DFT results

Calculations on Bi₂S₈Sn₅ (P-3m1) with r²SCAN+rVV10 yield a colour CIELAB (L*) of 77, a colour CIELAB (a*) of 1, a colour CIELAB (b*) of -5 and a colour CIELAB (C*) of 5.
With r2SCAN meta-GGA, we obtain for Ga₄La₂MgRh₃ (P-4m2) a colour CIELAB (L*) of 80, a colour CIELAB (a*) of -2, a colour CIELAB (b*) of 1 and a colour CIELAB (C*) of 2.
With r2SCAN meta-GGA, we obtain for C₂HfNb₃Sn₂ (P3m1) a colour CIELAB (L*) of 74, a colour CIELAB (a*) of 3, a colour CIELAB (b*) of 0.00 and a colour CIELAB (C*) of 3.
With r2SCAN meta-GGA, we obtain for CaRh₂Zn₃ (P6/mmm) a colour CIELAB (L*) of 78, a colour CIELAB (a*) of 2, a colour CIELAB (b*) of 9 and a colour CIELAB (C*) of 9.